Simulation summary

Task: estimate the HSE result for tetragonal YOs2Al2B (P4/mmm, no. 123).
Answer: formation energy per atom -0.6 eV atom⁻¹